First-principles data

r2SCAN run on La₂YMg₃ [P4/mmm] finished: conventional cell volume = 180.7 Å³, number of atoms in the cell = 6
r2SCAN run on CaV₂O₆ [C2/m] finished: conventional cell volume (18 atoms) = 255.9 Å³